DFT results

Formula	Symmetry	System	Functional	Result
CsMo2SbO8	Pcc2, orthorhombic	-	r²SCAN	splitting between the top two valence bands at the VBM 0.42 eV; minimum energy separation to the next conduction band for states near the CBM 0.00 eV; minimum VB1–VB2 splitting over states near the VBM 0.23 eV; splitting between the spin-up and spin-down conduction band minima 0.00 eV; magnitude of the exchange splitting of the valence band edge 0.00 eV
CrMn2GaN	P4/mmm, tetragonal	ordering with P4/mmm symmetry, 33% of pairs unlike	SevenNet-l3i5 (machine-learned potential)	bulk modulus B 188 GPa
Zr2NiN	Cmcm, orthorhombic	-	r²SCAN	V/N 14.5 Å3/atom
Sr–O in 400 nm of Ga18In18N36, doped to 3e16 cm⁻³	-	-	VASP (PBE+U)	Et − Ev 0.3481 eV; Voc 1.31 V